Simulation summary

a hydrogen-like model (on r2SCAN's band mass) gives a Cu-on-Zn antisite defect in ZnCu2SiTe3S (Cm) (remark: a hydrogen-like estimate) a defect's acceptor level, above the valence-band top of 0.03 eV and a defect's deepest level, from the nearer band edge of 0.03 eV.